BaPbRu2O6 in Imm2, No. 44; MACE-MPA-0 (machine-learned potential); unit cell volume (20 atoms): 263.0 Å³
BiInSTe2 in R3m, No. 160; PBE+D3(BJ); unit cell volume (hexagonal axes, Z = 6): 860.6 Å³
L21 Pd2MnSn; HSEsol; unit cell volume (Z = 4): 256.6 Å³
TeCl4 in C2/c; HSEsol; unit cell volume (80 atoms): 2721 Å³
Ga2Al2SbAs3 in R3m; PET-OMat-S (machine-learned potential); unit cell volume (hexagonal axes, 24 atoms): 603.1 Å³
Tl2CN2 in C2/m, No. 12; r²SCAN+rVV10; unit cell volume (10 atoms): 209.4 Å³
CoCuInSb in P2/m; DFT (PBEsol); unit cell volume (Z = 2): 137.9 Å³
K3CaCe2S6 in C2/m, No. 12; r²SCAN+rVV10; unit cell volume: 644.4 Å³; number of formula units Z: 2
Sc5Pd4In in P4/mmm, No. 123; DFT (r2SCAN); unit cell volume (10 atoms): 187.8 Å³
211 MAX phase V2AlC; DFT (PBE); unit cell volume: 96.04 Å³; number of formula units Z: 2
LaCoAl6 in P4/mmm, No. 123; PET-OMat-S (machine-learned potential); unit cell volume (Z = 1): 149.8 Å³; volume per atom: 18.73 Å³
Li6CoCl8 in Fm-3m; DFT (LDA); unit cell volume: 980.1 Å³; number of formula units Z: 4
Ba4Mg2AgAuSn4 in Imm2; DFT (r2SCAN); unit cell volume (Z = 2): 812.0 Å³
HfFeGe in P4/nmm, No. 129; MACE-MPA-0 (machine-learned potential); unit cell volume (Z = 2): 94.25 Å³; volume per atom: 15.71 Å³
Ni3H4 in Pm-3m, No. 221; DFT (r2SCAN); unit cell volume: 44.87 Å³; number of atoms in the cell: 7; volume per atom: 6.410 Å³
NaH2PO4·2H2O in P212121, No. 19; DFT (r2SCAN); unit cell volume (56 atoms): 529.2 Å³